Computed values

SevenNet-0 (machine-learned potential) gives trigonal TaVC (P31m, trigonal) an elastic constant C44 of 70.18 GPa, a Poisson's ratio from the Hill-averaged bulk and shear moduli of 0.377, an isotropic aggregate VP of 5.435 km/s, a polycrystalline transverse sound velocity of 2.414 km/s and an elastic Debye temperature θD of 347.5 K.
PET-OMAD-S (machine-learned potential) gives rhombohedral Ba3Au (R-3m, rhombohedral) an elastic constant C44 of 3.81 GPa, a Poisson's ratio from the Hill-averaged bulk and shear moduli of 0.265, an isotropic aggregate VP of 1.754 km/s, a polycrystalline transverse sound velocity of 0.992 km/s and an elastic Debye temperature θD of 88.98 K.
DFT-PBEsol predicts that cubic Ba2FeCoO6 (Fm-3m, cubic) has an elastic constant C44 of 115.0 GPa, a largest local spin magnetic moment μ_spin of 2.621 μ_B, a Poisson's ratio from the Hill-averaged bulk and shear moduli of 0.249, an isotropic aggregate VP of 6.230 km/s, a polycrystalline transverse sound velocity of 3.600 km/s and an elastic Debye temperature θD of 524.1 K.
SevenNet-0 (machine-learned potential) predicts that rhombohedral Y2PdTe (R-3m, rhombohedral) has an elastic constant C44 of 30.38 GPa, a Poisson's ratio from the Hill-averaged bulk and shear moduli of 0.346, an isotropic aggregate VP of 3.985 km/s, a polycrystalline transverse sound velocity of 1.933 km/s and an elastic Debye temperature θD of 212.6 K.
PET-OMAD-S (machine-learned potential) gives MgPb2Sn2S5 (R3m) an elastic constant C44 of 47.09 GPa, a Poisson's ratio from the Hill-averaged bulk and shear moduli of 0.286, an isotropic aggregate VP of 4.052 km/s, a polycrystalline transverse sound velocity of 2.219 km/s and an elastic Debye temperature θD of 258.4 K.
MACE-MPA-0 (machine-learned potential) predicts that trigonal SnPAsO6 (P312, trigonal) has an elastic constant C44 of 31.33 GPa, a Poisson's ratio from the Hill-averaged bulk and shear moduli of 0.317, an isotropic aggregate VP of 6.264 km/s, a polycrystalline transverse sound velocity of 3.244 km/s and an elastic Debye temperature θD of 470.8 K.
EAM (force field) gives tetragonal Ti3Fe2Pt (P4/mmm, tetragonal) (remark: doubtful: it relaxed to a cell whose proportions differ from the given one's by over 8%) an elastic constant C44 of 83.11 GPa, a Poisson's ratio from the Hill-averaged bulk and shear moduli of 0.376, an isotropic aggregate VP of 4.775 km/s, a polycrystalline transverse sound velocity of 2.131 km/s and an elastic Debye temperature θD of 291.9 K.
PET-OMat-S (machine-learned potential) gives rhombohedral MnVF6 (R-3, rhombohedral) an elastic constant C44 of 11.46 GPa, a Poisson's ratio from the Hill-averaged bulk and shear moduli of 0.102, an isotropic aggregate VP of 3.029 km/s, a polycrystalline transverse sound velocity of 2.016 km/s and an elastic Debye temperature θD of 266.9 K.
PET-MAD-S 1.6 (machine-learned potential) gives tetragonal ZrMo5C6 (P4/mmm, tetragonal) an elastic constant C44 of 95.07 GPa, a Poisson's ratio from the Hill-averaged bulk and shear moduli of 0.314, an isotropic aggregate VP of 7.420 km/s, a polycrystalline transverse sound velocity of 3.862 km/s and an elastic Debye temperature θD of 582.8 K.
PET-OMat-S (machine-learned potential) predicts that trigonal PbGe2Si5 (P3m1, trigonal) has an elastic constant C44 of 23.43 GPa, a Poisson's ratio from the Hill-averaged bulk and shear moduli of 0.310, an isotropic aggregate VP of 4.779 km/s, a polycrystalline transverse sound velocity of 2.509 km/s and an elastic Debye temperature θD of 292.1 K.
PET-OMat-S (machine-learned potential) gives Rh4Pd5 (I4/mmm) an elastic constant C44 of 97.46 GPa, a Poisson's ratio from the Hill-averaged bulk and shear moduli of 0.332, an isotropic aggregate VP of 4.973 km/s, a polycrystalline transverse sound velocity of 2.494 km/s and an elastic Debye temperature θD of 340.0 K.
PET-OMat-S (machine-learned potential) gives tetragonal Li2BeZnSb2 (P-4m2, tetragonal) an elastic constant C44 of 24.73 GPa, a Poisson's ratio from the Hill-averaged bulk and shear moduli of 0.289, an isotropic aggregate VP of 4.186 km/s, a polycrystalline transverse sound velocity of 2.280 km/s and an elastic Debye temperature θD of 278.3 K.